DFT results

[r2SCAN+rVV10 shifted to the HSE06 gap] C10H10AuClN2S2 (C2/c): real part of the refractive index for E ∥ b at 589 nm = 1.83, 589 nm refractive index for polarization 15° off the c-axis = 2.02, real part of the refractive index at 589 nm with the electric field 22° off the a axis = 2.41
[r2SCAN shifted to the HSE06 gap] BCsS4Zr (P21/m): 589 nm index of refraction with vibration direction nearly normal to (001) = 2.44, real part of the refractive index at 589 nm with the electric field 8° off the a axis = 2.69, real part of the refractive index for E ∥ b at 589 nm = 2.72
[r2SCAN+rVV10 shifted to the HSE06 gap] ClIZn (Cmmm): refractive index na at 589 nm = 1.83, real part of the refractive index for E ∥ b at 589 nm = 1.97, refractive index at 589 nm for light polarized along c = 2.07
[r2SCAN shifted to the HSE06 gap] Bi3O14Sr2V3 (P-1): real part of the refractive index at 589 nm with the electric field 35° off the a axis = 2.16, 589 nm refractive index for polarization 26° off the c-axis = 2.16, real part of the refractive index at 589 nm with the electric field 55° off the a axis = 2.20
[r2SCAN+rVV10 shifted to the HSE06 gap] AgNpScSe4 (Imma): refractive index na at 589 nm = 3.15, real part of the refractive index for E ∥ b at 589 nm = 3.35, refractive index at 589 nm for light polarized along c = 3.35
[r2SCAN+rVV10 shifted to the HSE06 gap] TlAu3O6 (C2/m): 589 nm refractive index for polarization 29° off the c-axis = 2.25, real part of the refractive index for E ∥ b at 589 nm = 2.92, real part of the refractive index at 589 nm with the electric field 41° off the a axis = 2.98
[r2SCAN+rVV10 shifted to the HSE06 gap] C4H12N14O2 (P21/c): real part of the refractive index at 589 nm with the electric field 14° off the a axis = 1.56, real part of the refractive index for E ∥ b at 589 nm = 1.88, 589 nm refractive index for polarization 23° off the c-axis = 1.92
[r2SCAN shifted to the HSE06 gap] RhSnSbO6 (P42nm): ordinary refractive index at 589 nm = 2.16, refractive index at 589 nm for light polarized along c = 2.37
[r2SCAN+rVV10 shifted to the HSE06 gap] Br6HgNpSn (P312): ordinary refractive index at 589 nm = 2.22, refractive index at 589 nm for light polarized along c = 2.05
[r2SCAN+rVV10 shifted to the HSE06 gap] K5O2PtTe (P4/mmm): ordinary refractive index at 589 nm = 1.87, refractive index at 589 nm for light polarized along c = 2.05
[r2SCAN+rVV10 shifted to the HSE06 gap] C16H15N3OS (P-1): n (λ = 589 nm, E at 30° to b) = 1.74, 589 nm refractive index for polarization 42° off the c-axis = 1.84, 589 nm refractive index for polarization 49° off the c-axis = 1.95
[r2SCAN+U shifted to the HSE06 gap] MnNa2O4Zn (P2/m): 589 nm refractive index for polarization 34° off the c-axis = 2.00, real part of the refractive index for E ∥ b at 589 nm = 2.23, real part of the refractive index at 589 nm with the electric field 15° off the a axis = 2.29
[r2SCAN+U shifted to the HSE06 gap] O5RaV2 (Pmmn): refractive index na at 589 nm = 2.00, real part of the refractive index for E ∥ b at 589 nm = 1.99, refractive index at 589 nm for light polarized along c = 2.12
[r2SCAN shifted to the HSE06 gap] Li3P2Sr (C2/m): real part of the refractive index at 589 nm with the electric field 3° off the a axis = 3.00, real part of the refractive index for E ∥ b at 589 nm = 3.04, 589 nm index of refraction with vibration direction nearly normal to (001) = 3.21
[r2SCAN+U shifted to the HSE06 gap] CrInO3 (Pnma): refractive index na at 589 nm = 2.25, real part of the refractive index for E ∥ b at 589 nm = 2.23, refractive index at 589 nm for light polarized along c = 2.24
[r2SCAN shifted to the HSE06 gap] Hf3La4O12 (P-1): n (λ = 589 nm, E at 49° to b) = 2.02, 589 nm refractive index for polarization 42° off the c-axis = 2.05, n (λ = 589 nm, E at 47° to b) = 2.06
[r2SCAN shifted to the HSE06 gap] NbPd2ScSn2 (Pmn21): refractive index na at 589 nm = 5.69, real part of the refractive index for E ∥ b at 589 nm = 4.66, refractive index at 589 nm for light polarized along c = 4.76
[r2SCAN shifted to the HSE06 gap with spin–orbit coupling] RbScTe2 (P63/mmc): ordinary refractive index at 589 nm = 3.41, refractive index at 589 nm for light polarized along c = 2.76
[r2SCAN shifted to the HSE06 gap] O14Te2Tl2U3 (P-1): 589 nm index of refraction with vibration direction nearly normal to (001) = 1.98, real part of the refractive index at 589 nm with the electric field 38° off the a axis = 2.04, n (λ = 589 nm, E at 29° to b) = 2.09
[r2SCAN+rVV10 shifted to the HSE06 gap] BrI3U (Cmcm): refractive index na at 589 nm = 2.16, real part of the refractive index for E ∥ b at 589 nm = 2.21, refractive index at 589 nm for light polarized along c = 2.02
[r2SCAN+rVV10 shifted to the HSE06 gap] At2Br (C2): real part of the refractive index at 589 nm with the electric field 3° off the a axis = 2.57, real part of the refractive index for E ∥ b at 589 nm = 4.31, 589 nm index of refraction with vibration direction nearly normal to (001) = 6.29
[r2SCAN shifted to the HSE06 gap] LiCeF5 (I41/a): ordinary refractive index at 589 nm = 1.73, refractive index at 589 nm for light polarized along c = 1.71
[r2SCAN shifted to the HSE06 gap] GeLi2O4Rb2 (P-1): refractive index n for 589 nm light polarised nearly perpendicular to (010) = 1.65, real part of the refractive index at 589 nm with the electric field 7° off the a axis = 1.67, 589 nm refractive index for polarization 13° off the c-axis = 1.68
[r2SCAN shifted to the HSE06 gap] GeRuS (Pmn21): refractive index na at 589 nm = 4.72, real part of the refractive index for E ∥ b at 589 nm = 5.70, refractive index at 589 nm for light polarized along c = 5.27